Task: estimate the DFT-r2SCAN result for tetragonal FeNi9Zn2 (space group P4/mmm) (at p = 2.5 GPa).
Answer: volume strain εV -1.224 %

Q: What does DFT-r2SCAN give for Ge5SSe2Te2 (space group R-3m) (at 4 GPa)?
A: The volume strain εV is -5.799 %.

Task: estimate the DFT-r2SCAN result for trigonal AlB2N3 (space group P3m1) (at p = 4.5 GPa).
Answer: volume strain εV -1.478 %